Calculated properties

DFT (LDA) run on Sr in Fm-3m finished: isotropically averaged linear thermal expansion coefficient (TEC) at 300 K = 19.28 10⁻⁶/K, average Grüneisen parameter at 300 K = 0.971, constant-pressure heat capacity (Cp) at 300 K = 25.08 J/(mol K), S_298.15 = 52.05 J/(mol K); vs observed: linear thermal expansion coefficient = 23 10⁻⁶/K, Grüneisen parameter = 0.93, heat capacity = 26.4 J/(mol K) (298 K), standard entropy = 52.3 J/(mol K) (α, 298 K)
DFT (PBEsol) run on MgCN2 in C2/m finished: isotropically averaged linear thermal expansion coefficient (TEC) at 300 K = 10.88 10⁻⁶/K, average Grüneisen parameter at 300 K = 1.234, constant-pressure heat capacity (Cp) at 300 K = 65.68 J/(mol K), S_298.15 = 56.60 J/(mol K)